First-principles data

According to r2SCAN+U, NaAg2PuCl6 (R-3) has a computed least direct gap of 1.93 eV and a computed band gap with spin-orbit coupling of 1.79 eV.
At the r2SCAN+rVV10 level, LaInBi3 (P21/m) shows a volume of 32.3 Å³/atom.
At the r2SCAN+U level, La2CdCoO6 (R-3) shows a mean Bader basin volume (La) of 18.0 Å³, a mean Bader basin volume (Cd) of 12.7 Å³, a mean Bader basin volume (Co) of 6.6 Å³ and a mean Bader basin volume (O) of 11.9 Å³.
At the r2SCAN meta-GGA level, orthorhombic WP shows a shear modulus of 130 GPa and a Young's modulus of 327 GPa.
According to r2SCAN+U, Sr5Cr3O12F (P2_1) has an electrons per atom (filled shells, Cr 3d) of 3.9, a band centre from the valence band top (filled shells, Cr 3d) of -5.01 eV, an electrons per atom (filled shells, O 2p) of 5.0, a band centre from the valence band top (filled shells, O 2p) of -3.99 eV, an electrons per atom (filled shells, F 2p) of 5.8 and a band centre from the valence band top (filled shells, F 2p) of -4.70 eV.
According to HSE06 hybrid DFT, Pt4P2O9 (Pnma) has a computed band gap of 1.39 eV.
According to MACE-MPA-0 (machine-learned potential), Ca2IrO4 (I4/mmm) (remark: without LO-TO splitting) has a top optical phonon of 780 cm-1.
At the r2SCAN+rVV10 level, Sn2Sb2O5 (C2221) shows a density of 6.52 g/cm³, an energy above competing phases of 45 meV/atom, a cohesive energy of 4.50 eV/atom and a states at Fermi level of 0.02 per eV per atom.